We ran r2SCAN+rVV10 on reidite (zirconium silicate) in I41/a and found that its magnetic moment is 0.00 μB/atom.

We ran r2SCAN+U on InUBr6 in R-3 and found that its distance to the next valence band of its spin is 0.05 eV.

We ran r2SCAN meta-GGA on Ca2Ir2In3Ga in Cm and found that its mean Bader basin volume (Ca) is 14.0 Å³, its mean Bader basin volume (Ir) is 27.3 Å³, its mean Bader basin volume (In) is 23.7 Å³ and its mean Bader basin volume (Ga) is 18.7 Å³.

We ran r2SCAN meta-GGA on Sc2Co2Ru2SnSb in P4mm and found that its calculated band gap is 0.00 eV.

When NiRh14Al in P4/mmm is calculated with r2SCAN meta-GGA, the magnetic moment is 0.19 μB/atom.

When amorphous Hf55Al45 oxynitride with 50% N is calculated with r2SCAN+rVV10 (remark: a learned potential made the glass; this method failed its lab check; its conductivities tend to be low), the Allen-Feldman thermal conductivity (600 K) is 0.974 W/(m K).

When SnSi2S6 in C2/c (temperature: 300 K) is calculated with r2SCAN meta-GGA, the lattice thermal conductivity within one 100 nm grain (a) is 1.8 W/(m K), the lattice thermal conductivity within one 100 nm grain (b) is 1.7 W/(m K) and the lattice thermal conductivity within one 100 nm grain (c) is 1.7 W/(m K).

We ran r2SCAN+U on LiV4OF11 in P1 and found that its largest atomic moment is 1.54 μB, its magnetisation is 0.46 T and its lead of parallel spins over the best other order is 3 meV per magnetic atom.

When a (1 0 0) slab of Cd2Zn3S5 in C2 (8.8-Å-thick slab) is calculated with DFT (PBEsol), the surface electron affinity is 4.37 eV.

We ran HSE06 hybrid DFT on HgPaF6 in Fm-3m and found that its calculated least direct gap is 2.72 eV and its calculated band gap with spin-orbit coupling is 1.60 eV.

We ran HSE06 hybrid DFT on AgZnVO4 in I-4 ((100) in-plane biaxial strain of -0.8%) and found that its volume is 15.6 Å³/atom.

When La2Pd3Al4Si in P-4m2 is calculated with r2SCAN meta-GGA, the reflectance (450 nm) is 53 %, the reflectance (550 nm) is 57 %, the reflectance (633 nm) is 56 % and the reflectance (650 nm) is 55 %.